{"formula": "Ho1 Sn6 V6", "sg": "#191", "xc": "DFT (r2SCAN)", "unit cell volume (Z = 1) [Å³]": 238.7}
{"formula": "3C-aluminium nitride", "xc": "DFT-LDA", "unit cell volume (8 atoms) [Å³]": 81.34}
{"formula": "C1 O1 Se1", "sg": "#160", "xc": "HSE06+D3", "unit cell volume (hexagonal axes, Z = 3) [Å³]": 230.7, "volume per atom [Å³]": 25.63}
{"formula": "Pt3 V2 Zn1", "sg": "#123", "xc": "DFT (r2SCAN)", "unit cell volume (Z = 1) [Å³]": 84.39}
{"formula": "Ba1 F6 Mn1 Zn1", "sg": "#149", "xc": "rMS-RPBEl", "unit cell volume (Z = 1) [Å³]": 153.4}
{"formula": "Mo4 N4 Ta5 W3", "sg": "#99", "xc": "DFT (PBE)", "unit cell volume [Å³]": 216.0, "number of atoms in the cell": 16, "volume per atom [Å³]": 13.50}
{"formula": "Bi1 Sc4 Te3", "sg": "#65", "xc": "r2SCAN+rVV10", "unit cell volume (16 atoms) [Å³]": 408.8, "volume per atom [Å³]": 25.55}
{"formula": "LiSbSe2", "sg": "I41/amd", "xc": "PET-OMat-S (machine-learned potential)", "unit cell volume (Z = 4) [Å³]": 373.4, "volume per atom [Å³]": 23.34}